## YScF6 (space group Fm-3m)
r2SCAN results
mean Y on-site force constant: 284 N/m
mean Sc on-site force constant: 325 N/m
mean F on-site force constant: 105 N/m

## Y(ClO₄)₃ (space group P6₃/m, hexagonal)
r2SCAN results
mean Y on-site force constant: 168 N/m
mean Cl on-site force constant: 1360 N/m
mean O on-site force constant: 365 N/m